Simulation summary

Q: What does r2SCAN meta-GGA give for Sc6Hf2Zr (space group P-6m2)?
A: The number of electrons in occupied 3d states per Sc atom is 1.8, the barycentre of the filled part of the Sc 3d band referenced to the Fermi energy is -0.91 eV, the number of electrons in occupied 5d states per Hf atom is 3.1, the barycentre of the filled part of the Hf 5d band referenced to the Fermi energy is -1.26 eV, the number of electrons in occupied 4d states per Zr atom is 3.2 and the barycentre of the filled part of the Zr 4d band referenced to the Fermi energy is -1.18 eV.